First-principles data

r2SCAN+rVV10 predicts that BaMn2P2 in I4/mmm has a conventional cell volume (10 atoms) of 209.1 Å³.
DFT (PBEsol) gives PdCu2Al in F-43m a unit cell volume of 206.5 Å³ and a number of atoms in the cell of 16.
rVV10 gives beryllium (Be) in Im-3m a unit cell volume (2 atoms) of 15.45 Å³ and a volume per atom of 7.727 Å³.
r2SCAN+rVV10 predicts that Y6PtTe2 in P-62m has a conventional cell volume (Z = 1) of 242.2 Å³.
SevenNet-0 (machine-learned potential) gives YAgSn in P63mc a volume of the unit cell of 145.0 Å³ and a number of formula units Z of 2.
PET-OMAD-S (machine-learned potential) gives Cu3CSe in Pmmm a cell volume V (5 atoms) of 66.13 Å³.
r2SCAN meta-GGA gives Ba2Co4Si5 in Cmcm a unit cell volume (44 atoms) of 731.7 Å³.
r2SCAN meta-GGA gives Sc3PtCu2Al3 in P-62m a unit cell volume (Z = 1) of 153.2 Å³.